DFT-r2SCAN run on La2RhIn8 (P4/mmm) finished: λep = 0.36, share of the total EPC constant due to the three lowest-frequency phonon branches = 16 %, superconducting critical temperature Tc = 0.00 K, superconducting critical temperature Tc (anisotropic calculation) = 0.00 K, Sommerfeld constant γ including the electron-phonon factor (1 + λ) = 13 mJ/(K² mol of formula units), electronic density of states N(EF) for both spin directions = 0.37 per eV per atom
DFT-r2SCAN run on δ-yttrium dihydride (Fm-3m) finished: λep = 0.30, share of the total EPC constant due to the three lowest-frequency phonon branches = 77 %, superconducting critical temperature Tc = 0.00 K, superconducting critical temperature Tc (anisotropic calculation) = 0.00 K, Sommerfeld constant γ including the electron-phonon factor (1 + λ) = 2.0 mJ/(K² mol of formula units), electronic density of states N(EF) for both spin directions = 0.22 per eV per atom